Calculated properties

C₅H₁₂ClN₃O₂ [P2₁]; r2SCAN+rVV10; hull distance: 89 meV per atom; atomization energy per atom: 4.30 eV/atom; density: 1.56 g/cm³
BiZr3F15 [P-1]; DFT-r2SCAN; hull distance: 13 meV per atom; atomization energy per atom: 5.44 eV/atom; density: 4.93 g/cm³; E_form (SOC): -3.696 eV/atom
SrCeBr₆ [C2/m]; r2SCAN+rVV10; hull distance: 49 meV per atom; atomization energy per atom: 3.85 eV/atom; density: 4.05 g/cm³
Au₂TiTe₃ [C2/m]; r2SCAN+rVV10; hull distance: 67 meV per atom; atomization energy per atom: 3.72 eV/atom; density: 8.94 g/cm³; E_form (SOC): -0.370 eV/atom
Fr₃Rb(TeO₃)₂ [P-3m1]; r2SCAN+rVV10; hull distance: 0.0 meV per atom; density: 5.93 g/cm³; E_form (SOC): -1.627 eV/atom
Li2GaMoF8 [Cmmm]; r2SCAN+U; hull distance: 23 meV per atom; density: 4.10 g/cm³
C10H6CuN4NiS4 [P42/mmc]; r2SCAN+rVV10; hull distance: 326 meV per atom; atomization energy per atom: 4.94 eV/atom; density: 1.94 g/cm³
Fr₂Fe₃S₄ [Ibam]; r2SCAN+rVV10; hull distance: 18 meV per atom; density: 5.51 g/cm³; E_form (SOC): -0.928 eV/atom
Ba₅Sb₂AsO [Cmc2₁]; r2SCAN+rVV10; hull distance: 78 meV per atom; atomization energy per atom: 4.14 eV/atom; density: 5.39 g/cm³; E_form (SOC): -1.626 eV/atom
CaSc₂I₆ [P-1]; r2SCAN+rVV10; hull distance: 12 meV per atom; atomization energy per atom: 3.63 eV/atom; density: 4.60 g/cm³; E_form (SOC): -1.458 eV/atom
PaS₂I [Pmmn]; r2SCAN+rVV10; hull distance: 0.0 meV per atom; atomization energy per atom: 5.18 eV/atom; density: 5.87 g/cm³; E_form (SOC): -1.582 eV/atom
Ba3ZnU2O9 [P-3m1]; r2SCAN+U; hull distance: 0.0 meV per atom; density: 7.73 g/cm³
K2TiSe3 [C2/c]; r2SCAN+rVV10; hull distance: 0.0 meV per atom; atomization energy per atom: 3.92 eV/atom; density: 3.43 g/cm³
barium metasilicate [P2₁/c]; DFT-r2SCAN; hull distance: 25 meV per atom; atomization energy per atom: 6.26 eV/atom; density: 4.59 g/cm³ [experiment: BaSiO3 (monoclinic): density 4.4 g/cm³]
K3GdV2O8 [P21/m]; DFT-r2SCAN; hull distance: 0.0 meV per atom; atomization energy per atom: 5.55 eV/atom; density: 3.86 g/cm³
C17H10N4O5 [C2/c]; r2SCAN+rVV10; hull distance: 240 meV per atom; atomization energy per atom: 5.45 eV/atom; density: 1.79 g/cm³